Computed values

Crystal, Symmetry, Theory, Remark, Result
Zr2VS2Se4, P3m1, LDA, -, unit cell volume 187.1 Å³; number of atoms in the cell 9
NbCl5, P21/c, PBE+D3(BJ), doubtful, volume of the conventional unit cell 710.5 Å³; number of atoms in the cell 24; volume per atom 29.61 Å³
CaMg₂Ag₂Sn₂, R3̄m, r²SCAN, -, "conventional cell volume (hexagonal axes, Z = 3) 484.9 Å³"
Sc₂BiSbSe₆, Cm, rVV10, -, volume of the unit cell 535.6 Å³; number of formula units Z 2
YZnPtGe₂, F222, BEEF-vdW, -, unit cell volume (20 atoms) 371.7 Å³
Ta₂Ru₄CuGe, P4/mmm, r²SCAN, -, conventional cell volume (8 atoms) 114.9 Å³; volume per atom 14.36 Å³
Hg₃Zn₂S₅, Cm, Stillinger-Weber (force field), -, volume of the unit cell 457.2 Å³; number of formula units Z 2
Nb2MoO8, Cmm2, r2SCAN+rVV10, -, volume of the conventional unit cell 261.6 Å³; number of atoms in the cell 22